Within r2SCAN, Zn35MnO36 (P3m1) is found to have a unit cell volume of 853.2 Å³ and a number of formula units Z of 1.

CaSb2 (P21/m) was studied in PBEsol, where its unit cell volume (6 atoms) equals 162.7 Å³ and its volume per atom equals 27.11 Å³.

Within PBE, Ta₂Nb₂As₃P (P1, #1) is found to have a unit cell volume of 137.8 Å³ and a number of formula units Z of 1.

Pb₂Sn₂SeSTe₂ (Pm, #6) was studied in PBE, where its unit cell volume equals 247.9 Å³ and its number of atoms in the cell equals 8.

Within r²SCAN+D3(BJ), ZrTe₅ (Cmcm, #63) is found to have a unit cell volume of 811.4 Å³ and a number of atoms in the cell of 24.

BaNbF₆ (Fm3̄m, #225) was studied in SOGGA, where its unit cell volume (32 atoms) equals 744.2 Å³.

Within PBEsol, InP2O4Br (P4/mmm) is found to have a unit cell volume (Z = 1) of 101.9 Å³.

Within MACE-MPA-0 (machine-learned potential), Cu₂Cl₃ (R3̄c, #167) is found to have a unit cell volume (hexagonal axes) of 563.0 Å³ and a number of formula units Z of 6.

Within revTPSS, CoPd (P6̄m2, #187) is found to have a unit cell volume (Z = 1) of 25.63 Å³ and a volume per atom of 12.81 Å³.

Within r2SCAN, Zr₃NbNi₂ (Fd3̄m, #227) is found to have a unit cell volume of 1713 Å³ and a number of formula units Z of 16.

Cu₂Mo₂Te₅ (P3̄m1, #164) was studied in r²SCAN+rVV10, where its unit cell volume (9 atoms) equals 214.7 Å³ and its volume per atom equals 23.86 Å³.

Within r2SCAN, Si2AsPCl2 (P3) is found to have a unit cell volume of 518.9 Å³, a number of formula units Z of 3 and a volume per atom of 28.83 Å³.